Mn<sub>3</sub>F<sub>8</sub> [P2<sub>1</sub>/c, no. 14]
functional: r2SCAN+U
volume of the conventional unit cell (Z = 2): 295.5 Å³

Fe6PdPt [P4/mmm]
functional: EAM (force field)
volume of the conventional unit cell (8 atoms): 98.42 Å³